r2SCAN run on Pd2IrGe4 (P-1, #2), +1% [001] uniaxial strain finished: maximum first-shell Ge–neighbour separation r_max = 2.654 Å, average Poisson strain = -0.513 %